Crystal, Symmetry, Functional, Total magnetic moment per atom [μB per atom]
CrNi12Al3, P4/mmm, r2SCAN, 0.04